Simulation summary

| crystal | space group | functional | result |
|---|---|---|---|
| tetragonal AgMg2CaSi | I4mm | r²SCAN | unit cell volume 221.4 Å³; number of atoms in the cell 10 |
| tetragonal InBaP | P4/nmm | PBEsol | conventional cell volume (6 atoms) 190.0 Å³ |
| Ti6O7 | P3121 | r²SCAN | unit cell volume 414.6 Å³; number of atoms in the cell 39 |
| PbSn2CdS4 | P2/m | r²SCAN | unit cell volume 192.5 Å³; number of formula units Z 1 |
| monoclinic In6Se7 | P21/m | PBEsol | unit cell volume 658.5 Å³; number of formula units Z 2 |
| tetragonal YCuS2 | P-4m2 | PBEsol | unit cell volume (Z = 1) 89.69 Å³ |
| tetragonal Ag2MgSiSe4 | I-42m | r²SCAN | unit-cell volume (16 atoms) 368.3 Å³ |
| monoclinic CuSr2SeO6 | C2/m | HSE06 | conventional cell volume (20 atoms) 232.4 Å³; volume per atom 11.62 Å³ |
| hexagonal Al2MnHf6 | P-62m | r²SCAN | volume of the conventional unit cell 177.8 Å³; number of atoms in the cell 9 |
| rhombohedral B2NAs | R3m | PBEsol | conventional cell volume (hexagonal axes, Z = 3) 116.2 Å³ |
| orthorhombic dinickel phosphide | Pnma | r²SCAN | volume of the unit cell (Z = 4) 131.8 Å³ |
| rhombohedral HfMg | R-3m | LDA | unit cell volume (hexagonal axes) 122.9 Å³; number of formula units Z 3 |
| tetragonal MgKSb | P4/nmm | r²SCAN | unit cell volume (6 atoms) 191.6 Å³ |
| trigonal Al2Fe7 | P-3m1 | HSE12s | cell volume V 122.4 Å³; number of formula units Z 1; volume per atom 13.60 Å³ |
| hexagonal MoNi6Si6 | P6/mmm | GFN1-xTB (tight binding) | unit cell volume 176.5 Å³; number of atoms in the cell 13 |
| rhombohedral strontium stannate | R-3 | r2SCANh | unit-cell volume (hexagonal axes) 437.7 Å³; number of atoms in the cell 30 |